Simulation summary

ZnSc2Se4 spinel, temperature: 600, carriers: electrons, doping: 19 | phonons at Γ and the response to a field (r²SCAN+rVV10) | εs (AMSET input) 16.2 | ħω_po 33 meV